{"formula": "In5GaAl2N4As4", "sg": "#6", "case": "constrained to the In5GaAl2N4P4 lattice", "xc": "r2SCAN meta-GGA", "average nearest-neighbor distance ⟨dNN⟩ [Å]": 2.110, "mean bond length between the As site and its 4 nearest neighbours [Å]": 2.426}